Simulation summary

[r²SCAN shifted to the HSE06 gap] TiZrCa2N4 in P2/m: calculated absorption onset relative to the band gap = 0.69 eV, direct optical absorption onset E_onset at 10 μm⁻¹ = 2.07 eV, direct optical absorption coefficient α at λ = 589 nm = 11 per μm, maximum theoretical PV efficiency for a 0.5-micrometer-thick absorber (direct absorption only) = 15.4 %
[DFT (r2SCAN)] Sr2CaNbO6 in P21/c: number of 4d electrons per niobium atom in filled states = 2.5, DOS-weighted average of E − EF over occupied Nb 4d states = -3.10 eV, number of 2p electrons per oxygen atom in filled states = 5.1, DOS-weighted average of E − EF over occupied O 2p states = -1.54 eV